r2SCAN+rVV10 gives intermetallic Ba8Pd3Pt [R-3m, rhombohedral] a density of electronic states at εF of 0.43 per eV per atom.
r2SCAN gives intermetallic Hf5Ga [Cmmm, orthorhombic] a density of electronic states at εF of 0.98 per eV per atom.
r2SCAN gives intermetallic TaRuPt2 [I4/mmm, tetragonal] a density of electronic states at εF of 0.44 per eV per atom.
r2SCAN gives As1 N1 Ti3 [Cmcm, orthorhombic] a density of electronic states at εF of 0.44 per eV per atom.
r2SCAN predicts that intermetallic Y3RuIn [Fmmm, orthorhombic] has a density of electronic states at εF of 0.49 per eV per atom.
r2SCAN gives Cu2NiTi3S8 (copper nickel titanium sulfide) [R-3m, rhombohedral] a density of electronic states at εF of 0.075 per eV per atom.
r2SCAN predicts that intermetallic PuAl4 [Imma, orthorhombic] has a density of electronic states at εF of 0.67 per eV per atom.
r2SCAN predicts that intermetallic Sc6NiIr5 [Cmmm, orthorhombic] has a density of electronic states at εF of 0.31 per eV per atom.
r2SCAN gives intermetallic La2Cu4AuGa3 [P-4m2, tetragonal] a density of electronic states at εF of 0.57 per eV per atom.
r2SCAN predicts that Pd14AgSb (palladium silver antimonide) [P4/mmm, tetragonal] has a density of electronic states at εF of 1.17 per eV per atom.
r2SCAN gives Sr3Ag4Si2 (strontium silver silicide) [C2/m, monoclinic] a density of electronic states at εF of 0.42 per eV per atom.
r2SCAN predicts that LuAlB4 (lutetium aluminum boride) [Pbam, orthorhombic] has a density of electronic states at εF of 0.12 per eV per atom.
r2SCAN predicts that Pd12Ag3Sb [P4/mmm] has a density of electronic states at εF of 0.97 per eV per atom.
r2SCAN gives Ni3Zn [Pmmn] a density of electronic states at εF of 0.95 per eV per atom.
r2SCAN gives Ge12 P3 Si16 Zn1 [P1, triclinic] a density of electronic states at εF of 0.15 per eV per atom.
r2SCAN predicts that BaMg2Ge2 [I4/mmm] has a density of electronic states at εF of 0.17 per eV per atom.
r2SCAN gives YSc2Ag4Si4 (yttrium scandium silver silicide) [Immm, orthorhombic] a density of electronic states at εF of 0.23 per eV per atom.
r2SCAN gives La2PdCu3 [Pmm2] a density of electronic states at εF of 0.70 per eV per atom.
r2SCAN+rVV10 predicts that Ta4Pd3Se12 [C2/m] has a density of electronic states at εF of 0.36 per eV per atom.
r2SCAN gives intermetallic Sr2Rh3CuSn4 [P-4m2, tetragonal] a density of electronic states at εF of 0.54 per eV per atom.
r2SCAN gives intermetallic Ba3Ga8 [Immm, orthorhombic] a density of electronic states at εF of 0.37 per eV per atom.
r2SCAN gives intermetallic MgAg3Au4 [I4/mmm, tetragonal] a density of electronic states at εF of 0.27 per eV per atom.
r2SCAN gives YCoP (yttrium cobalt phosphide) [P6_3/mmc, hexagonal] a density of electronic states at εF of 0.49 per eV per atom.
r2SCAN predicts that Y2Ni6B (yttrium nickel boride) [Fm-3m, cubic] has a density of electronic states at εF of 0.29 per eV per atom.